Calculated properties

1. Ag2 Al1 Ga1 O4 (space group R-3m), 2/2 SL: DFT-HSE06 (remark: doubtful) hole mass (harmonic mean over directions) 0.794 m_e
2. Cl4 In2 Rb1 Tl1 (space group P2/m): SCAN (remark: doubtful) hole mass (harmonic mean over directions) 0.459 m_e
3. F6 Ni1 Pb2 (space group P-3): DFT (LDA) (remark: doubtful) hole mass (harmonic mean over directions) 6.052 m_e
4. Al1 Ga1 N1 P1 (space group Pmc21): BLYP+D3(BJ) hole mass (harmonic mean over directions) 0.489 m_e
5. CoPSe4 (space group C2/m): BEEF-vdW (remark: doubtful: the gap is so narrow that the bands may be inverted) hole mass (harmonic mean over directions) 0.707 m_e
6. As1 B2 P1 (space group P-4m2): DFT (LDA) hole mass (harmonic mean over directions) 0.266 m_e
7. Bi2 Sr3 Te6 (space group R-3m): r2SCAN+D3(BJ) hole mass (harmonic mean over directions) 0.603 m_e
8. Cd1 Cu2 Ga2 S6 Zn1 (space group P1), (001) in-plane biaxial strain of +1.2%: r2SCAN+D3(BJ) hole mass (harmonic mean over directions) 0.488 m_e, energy relative to the unstrained cell 2.746 meV/atom, mean in-plane stress, positive in tension 1.857 GPa